DFT results

La/ZnO(101̄0) Schottky junction by r2SCAN -> interface energy E_int -8.58 J/m2
KTl₂CrCl₆ in P2₁/c by r²SCAN+U+rVV10 -> heat of formation -1.49 eV per atom
MgCd₂Zn₂O₅ in R3m by r2SCAN -> directional harmonic mean hole mass ⟨1/m_h*⟩⁻¹ 0.612 m_e
Ba₃MnHf₂O₉ in P3̄m1 by r²SCAN+U -> specific heat at constant volume at 298 K 0.316 J/(g K)
BaFe₂H₆ in P6/mmm by r2SCAN -> ω_p 1.34 eV, square root of the mean-square Fermi velocity 2.29 ×10⁵ m/s, ρ·λ 73.4 ×10⁻¹⁶ Ω m², ħω_p,min 0.44 eV, Drude plasma energy (maximum over directions) 1.61 eV, ρλ along the most favorable axis 51.5 ×10⁻¹⁶ Ω m²
C₇H₁₂N₂O₆ in P2₁ by r²SCAN+rVV10 -> electron band mass 2.00 m_e
SrCu₂O₂ in I4₁/amd, +3% isotropic strain within the (100) plane by rigid-ion Morse (force field) -> energy relative to the unstrained structure 12.35 meV per atom, ⟨σ_∥⟩ (tension positive) 4.405 GPa
Zr₃S₄Se₂ in P31m by vdW-DF3-opt1 -> heat of formation -1.62 eV per atom
MgCdGe₂P₄ in I4̄, p-type transport by HSE06+SOC -> thermopower at 300 K for a doping level of 1e+18 cm⁻³ 435 μV/K, thermopower at 300 K for a doping level of 1e+19 cm⁻³ 259 μV/K, thermopower at 300 K for a doping level of 1e+20 cm⁻³ 142 μV/K, thermopower at 300 K for a doping level of 1e+21 cm⁻³ 57 μV/K
CaMg₅Bi₄ in P3̄m1 by r²SCAN+rVV10 -> average atomic basin volume of calcium from Bader analysis 15.7 Å³, average atomic basin volume of magnesium from Bader analysis 8.2 Å³, average atomic basin volume of bismuth from Bader analysis 57.5 Å³
BaCuAl₆ in P4/mmm by r2SCAN -> ħΩ_p 4.6 eV, Fermi-surface rms of the electron group velocity 0.72 ×10⁶ m/s, Fermi-level density of states g(E_F) summed over spin 0.31 per eV per atom, electron-phonon coupling strength 0.34, transport e-ph coupling strength (λ_tr) 0.35, λ_tr-weighted median phonon energy 22 meV
VFe₆Al in P4/mmm by r2SCAN -> logarithmic volume derivative of the magnetic moment 0.88, bulk modulus B 153 GPa
B2 RuGa, -1.5% isotropic strain within the (001) plane by HSEsol -> calculated band gap E_g 0.00 eV
Tl3Cu3Ta2S8 in C2, Ta on Cu's site, site 4c at 0.13 0.25 0.68 by r²SCAN+rVV10 with HSE06 band edges -> (3+/2+) defect level above the top of the valence band 0.01 eV, (3+/2+) defect level below the bottom of the conduction band 2.61 eV, (2+/+) defect level above the top of the valence band 0.72 eV, (2+/+) defect level below the bottom of the conduction band 1.90 eV, (+/0) defect level above the top of the valence band 1.44 eV, (+/0) defect level below the bottom of the conduction band 1.18 eV
In₃B₂SbAs₄ in Imm2 by PET-OMAD-S (machine-learned potential) -> cell volume per atom 22.6 Å³ per atom
LaSc₂MgPt₂ in P3̄m1 by r2SCAN -> hyperbolic window width 0.00 eV, average imaginary part of the interband relative permittivity (800–2500 nm) 32